DFT results

Formula, Symmetry, System, Method, Remark, Calculated energy gap [eV], observed
cubic IrTa3, Pm-3n, on the lattice of Mo3Ir, BEEF-vdW, -, 0.00, "unstrained IrTa3 (A15, Pm-3n): band gap = 0 eV (a metal, no gap)"
orthorhombic Al4PtMg, Cmcm, -, r2SCAN, -, 0.00, -
TiWO5, P-1, -, r2SCAN+rVV10, -, 1.85, -
C2SF6, P21/m, -, HSE06, -, 6.47, -
monoclinic MoHf2Se6, C2/m, -, HSE06, -, 0.00, -
tetragonal PtK5O2Te, P4/mmm, -, r2SCAN+rVV10, -, 0.33, -
tetragonal Ga3ZnPt4Sr2, P-4m2, -, r2SCAN, -, 0.00, -
triclinic MgS2O6·6H2O, P-1, -, HSE06, -, 7.30, -
rhombohedral In2ScYO6, R3, -, HSE06, -, 4.32, -
triclinic ordered Si0.375Ge0.625O2, P1, at 6 GPa, r2SCAN, -, 4.82, -
tetragonal Sn4PtPd3La2, P-4m2, -, r2SCAN, -, 0.00, -
orthorhombic Ta3LaSr2O11, Imm2, -, HSE06, -, 4.28, -
monoclinic C6H3I3, C2/c, -, vdW-DF3-opt2, -, 2.30, -
monoclinic VRa2S4, P2_1/m, -, HSE06, -, 1.90, -
monoclinic TlLiNaBr3, P2_1/m, -, HSE06, -, 4.47, -
CsCuAlF6, C2, on the lattice of CsAgAlF6, PBEsol, doubtful: two programs disagree under PBEsol, 0.62, -